With DFT (r2SCAN), we obtain for Mg17Ga12 (space group I-43m) a volume of the conventional unit cell (58 atoms) of 1117 Å³.

Calculations on YFe2Ge2 (space group I4/mmm) with DFT (r2SCAN) yield a volume of the conventional unit cell of 167.1 Å³, a number of atoms in the cell of 10 and a volume per atom of 16.71 Å³.

Calculations on Ti₄Si (space group C2/m) with DFT (r2SCAN) yield a volume of the conventional unit cell of 2589 Å³ and a number of formula units Z of 32.

With vdW-DF-C09, we obtain for SrCu₃Ru₄O₁₂ (space group Im3̄) (remark: doubtful) a volume of the conventional unit cell (40 atoms) of 408.7 Å³.